First-principles data

Cu<sub>3</sub>Al:Pd,Sn (9 Pd_Cu per 18 Cu sites, 1 Sn_Al per 6 Al sites) | DFT (r2SCAN) (remark: it fails the test of stability) | volume change on forming from the elements -5.65 % | heat of formation -0.4845 eV/atom | energy above competing phases 0.0333 eV/atom
trigonal PdNi<sub>2</sub>InSb [P3m1] | PBEsol+DMFT | electronic heat capacity coefficient γ 8.090 mJ/(mol K²)
tetragonal Ag<sub>4</sub>AuO<sub>4</sub> [I4/m] | DFT (r2SCAN) | energy above hull 53 meV/atom | cohesive energy 3.05 eV/atom | states at Fermi level 0.44 per eV per atom | unenhanced Sommerfeld coefficient 9.36 mJ/(mol K²) | density 9.36 g/cm³ | formation energy with spin-orbit coupling -0.142 eV/atom
rock-salt NdSe [Fm-3m] | r²SCAN+rVV10 | energy above hull 0.0 meV/atom | states at Fermi level 0.48 per eV per atom | unenhanced Sommerfeld coefficient 2.28 mJ/(mol K²) | density 7.06 g/cm³
Ta6WRu3 [P21/m] | DFT (r2SCAN) | energy above hull 10 meV/atom | cohesive energy 7.79 eV/atom | states at Fermi level 0.32 per eV per atom | unenhanced Sommerfeld coefficient 7.5 mJ/(mol K²) | density 16.02 g/cm³ | formation energy with spin-orbit coupling -0.340 eV/atom
Y2GeO5 [Pnma] | DFT (r2SCAN) | isochoric heat capacity (50 K) 17.6 J/(mol K) | isochoric heat capacity (100 K) 58.4 J/(mol K) | isochoric heat capacity (200 K) 120.8 J/(mol K) | isochoric heat capacity (298 K) 152.0 J/(mol K) | isochoric heat capacity (600 K) 184.8 J/(mol K) | isochoric heat capacity (1000 K) 193.6 J/(mol K)
monoclinic Tl<sub>3</sub>PaPu<sub>2</sub>Te<sub>6</sub> [C2/m] | r²SCAN+rVV10 | energy above hull 6 meV/atom | cohesive energy 4.00 eV/atom | states at Fermi level 0.76 per eV per atom | unenhanced Sommerfeld coefficient 21.6 mJ/(mol K²) | density 8.15 g/cm³ | formation energy with spin-orbit coupling -0.906 eV/atom
hexagonal Ba<sub>3</sub>SmIr<sub>2</sub>O<sub>9</sub> [P6<sub>3</sub>/mmc] | DFT (r2SCAN) | energy above hull 0.0 meV/atom | states at Fermi level 0.28 per eV per atom | unenhanced Sommerfeld coefficient 10.1 mJ/(mol K²) | density 8.09 g/cm³ | net moment without 4f moments 0.96 μB per formula unit | formation energy with spin-orbit coupling -2.336 eV/atom
Zr2Al4C5 [R-3m] | r²SCAN, quasi-harmonic to first order, at constant pressure, with the electrons' part, if any | heat capacity at constant pressure at 300 K by r2SCAN 196 J/(mol K)
Cs4CdSb2Cl12 [R-3m] | r²SCAN+rVV10 | vibrational entropy (50 K) 196 J/(mol K) | vibrational entropy (100 K) 418 J/(mol K) | vibrational entropy (200 K) 703 J/(mol K) | vibrational entropy (298 K) 884 J/(mol K) | vibrational entropy (600 K) 1208 J/(mol K) | vibrational entropy (1000 K) 1450 J/(mol K)
cubic MgMnCr<sub>4</sub>Se<sub>8</sub> [F-43m] | DFT (r2SCAN) | isochoric heat capacity (50 K) 84 J/(mol K) | isochoric heat capacity (100 K) 204 J/(mol K) | isochoric heat capacity (200 K) 298 J/(mol K) | isochoric heat capacity (298 K) 325 J/(mol K) | isochoric heat capacity (600 K) 343 J/(mol K) | isochoric heat capacity (1000 K) 347 J/(mol K)
orthorhombic RbNd<sub>2</sub>CuS<sub>4</sub> [Cmcm] | DFT (r2SCAN) | isochoric heat capacity (50 K) 67.2 J/(mol K) | isochoric heat capacity (100 K) 128.8 J/(mol K) | isochoric heat capacity (200 K) 174.4 J/(mol K) | isochoric heat capacity (298 K) 187.2 J/(mol K) | isochoric heat capacity (600 K) 196.8 J/(mol K) | isochoric heat capacity (1000 K) 198.4 J/(mol K)